Within r²SCAN+U, SrFe(PO4)2 (P-1, No. 2) is found to have a hole mass 14° off [011] of 10 m0 and a hole mass 7° off the a-axis of 17 m0.